Compound  Symmetry  System  Functional  Result
GaScY  Pnma  (100) facet, 7.6 Å thick film  HSE06  surface EA 3.8 eV
PrH2I  R-3m  -  r2SCAN+rVV10  electron effective mass in the ab plane 0.80 m0; conduction-band effective mass along c 1.3 m0
Zn5Ga2Ag  I4/mmm  -  PET-MAD-S 1.6 (machine-learned potential)  volume per atom 15 Å³ per atom
Ba3SiS  Cmcm  -  r2SCAN+rVV10  volume per atom 38 Å³ per atom
GaYBa2O5  P21/c  -  r2SCAN shifted to the HSE06 gap  real part of the refractive index for E ∥ b at 589 nm 1.91; refractive index at 589 nm at 21° to the c axis 1.92; refractive index at 589 nm for light polarized at 51° to a 1.93
SnMg3SrN4  Cm  -  r2SCAN  largest electro-optic tensor element rij 6.65 pm/V; max. electro-optic FOM (n³r) 90.6 pm/V; maximum n³r/ε with ε along the applied field 5.58 pm/V
La2N2Se  C2/c  -  r2SCAN  conduction-band effective mass along c 0.39 m0; conduction-band effective mass along b 0.61 m0; electron effective mass perpendicular to the bc plane 0.71 m0
AgPdSc4  F-43m  -  r2SCAN  formation energy from the elements -0.4 eV per atom